[MACE-MPA-0+D3(BJ) (machine-learned potential)] CuGeO₃ (C2/m, monoclinic), isolated sheet, 1L (remark: not the ground state): cleavage energy = 0.6 J/m²